Simulation summary

At the r²SCAN level, KBi(IO3)3(OH) (space group P-1, No. 2) shows an abs(CQ) for Bi of 489 MHz, a highest nuclear quadrupole resonance frequency of bismuth of 81.5 MHz, a Vzz at the H nucleus of 4.32 ×10²¹ V/m², an electric field gradient asymmetry η at the hydrogen nucleus of 0.04, an abs(CQ) for H of 0.299 MHz and a highest nuclear quadrupole resonance frequency of hydrogen of 0.227 MHz.